r²SCAN+U predicts that monoclinic Lu3U2O10 (C2/m) has a net moment of 0.07 μB per atom.
r²SCAN predicts that orthorhombic RuNi5 (Amm2) ((010) biaxial strain, ε = +1.2%) has a net moment of 0.79 μB per atom.
r²SCAN gives monoclinic InGaTe3Se2 (Cm) a net moment of 0.00 μB per atom.
r²SCAN+rVV10 gives SrCeN2 (R-3m) a net moment of 0.00 μB per atom.
r²SCAN-L gives tetragonal CoNi5 (P4/mmm) ((001) biaxial strain, ε = +1%) a net moment of 0.81 μB per atom.
r²SCAN+rVV10 gives rhombohedral Tl8PaSe6 (R-3) a net moment of 0.07 μB per atom.
LDA predicts that trigonal SrIrRhO6 (P312) has a net moment of 0.00 μB per atom.
r²SCAN+U+rVV10 gives ZnVCl4 (P2/m) a net moment of 0.00 μB per atom.